DFT results

Sc8CTe3Se3 in R-3m / r²SCAN / energy above the convex hull: 80 meV per atom / energy of cohesion: 4.95 eV atom⁻¹ / DOS(EF): 0.53 per eV per atom / bare electronic specific heat coefficient γ: 18.9 mJ/(mol K²) / volumetric mass density: 4.71 g/cm3 / E_form (SOC): -1.334 eV atom⁻¹